Simulation summary

crystal; space group; theory; ε2^inter(3 eV); ε2^inter(5 eV)
LaMgFeAl2; P4/mmm; DFT (r2SCAN); 15; 9.2